DFT results

ZrMoC in No. 109; GGA-PBEsol; density of electronic states g(E) within roughly 0.2 eV on either side of the Fermi level: 0.577 states/eV per atom; directionally averaged bare plasma frequency: 2.751 eV; ħω_p,ab: 2.994 eV; Drude plasma frequency for light polarized along c: 2.184 eV; directionally averaged resistivity–mean free path product: 17.50 10⁻¹⁶ Ω m²; basal-plane ρλ: 15.44 10⁻¹⁶ Ω m²